DFT results

[r2SCAN+rVV10] Bi1 O4 Pt1 (space group C2/m): volume of the conventional unit cell = 318.5 Å³, number of atoms in the cell = 24
[r2SCAN+rVV10] Cl9 Cu3 K5 (space group I4mm): volume of the conventional unit cell (34 atoms) = 846.3 Å³